Computed values

crystal, space group, case, functional, remark, result
Zr2V3Ge4, Pnma, -, r²SCAN, -, D(EF) 0.40 per eV per atom
LiN3, C2/m, -, PBE+D3, -, shear modulus (isotropic average) 14.8 GPa; polycrystalline Young's modulus E 39.5 GPa; ν_iso 0.332; elastic stiffness constant C11 68.4 GPa; elastic stiffness constant C12 21.0 GPa; elastic stiffness constant C13 16.2 GPa
pseudocubic Si3P4, P-43m, free carriers (electrons), HSE06+SOC, -, Seebeck coefficient S at T = 600 K and doping concentration 1e+18 cm⁻³ -586 uV/K; Seebeck coefficient S at T = 600 K and doping concentration 1e+19 cm⁻³ -389 uV/K; Seebeck coefficient S at T = 600 K and doping concentration 1e+20 cm⁻³ -200 uV/K; Seebeck coefficient S at T = 600 K and doping concentration 1e+21 cm⁻³ -73 uV/K
NaTaN2, R-3m, -, GGA-PBEsol, -, volume per atom 11.8 A^3/atom
La2PdGa7 (001) surface, P4mm, "top layer half a layer of La, then Ga", r²SCAN, -, mean surface energy γ 1.16 J/m^2; tensile surface stress averaged over both faces and all in-plane directions 1.2 N/m
RbLi2PbF5, P4/mmm, -, r²SCAN, -, rubidium electric field gradient (Vzz) 3.56 ×10²¹ V/m²; asymmetry parameter η of the Rb EFG tensor 0.00; Rb NQCC (absolute value) 11.5 MHz; position of the highest-frequency peak in the rubidium NQR spectrum 5.75 MHz; lithium electric field gradient (Vzz) 0.00 ×10²¹ V/m²; lead electric field gradient (Vzz) -3.65 ×10²¹ V/m²
Sc on CdTe(001), -, -, r2SCAN with HSE06 band edges, this method failed a lab check: a barrier's change between two contacts on one III–V crystal; this method failed a lab check: a barrier's change between two nitrides or other such compounds on Si or Ge, Schottky barrier Φp 1.40 eV
Ca2PtRuO6, C2/m, -, r²SCAN, -, C44 71.1 GPa; C55 91.3 GPa; C66 36.1 GPa; C15 17.4 GPa; C25 -35.5 GPa; C35 -26.4 GPa
Ba4CeZr3O12, Im-3m, -, r²SCAN, -, Zr 4d electron count per atom (filled states) 1.8; occupied Zr 4d band center relative to the valence band maximum -2.57 eV; O 2p electron count per atom (filled states) 5.0; occupied O 2p band center relative to the valence band maximum -1.57 eV
C16H13ClO2S, P-1, "F on O's site, site 2i at 0.31 0.68 0.3", r2SCAN+rVV10 with HSE06 band edges, -, ZPL energy for electron capture by the 0 charge state 1.80 eV; reorganisation energy λ for electron capture by a centre of charge 0 1.35 eV; mean phonon energy of the q → q − 1 electron-capture transition with q = 0 47 meV; classical energy barrier to non-radiative electron capture by the defect in charge state 0 0.04 eV
UTe2I2, C2/m, -, r2SCAN+rVV10 shifted to the HSE06 gap, -, index of refraction for b-polarized light (589 nm) 2.44; n(589 nm) at 50° from c 2.46; refractive index n at 28° from [100] (λ = 589 nm) 3.42
BeZnGe2As4, I-4, evaluated at temperature T = 600 K, r²SCAN, -, "lattice thermal conductivity along the a axis within a single 100 nm grain 6.3 W m⁻¹ K⁻¹; intragrain lattice thermal conductivity along b for a grain size of 100 nm 6.3 W m⁻¹ K⁻¹; single-grain lattice thermal conductivity κl (c axis, 100 nm grain) 5.2 W m⁻¹ K⁻¹"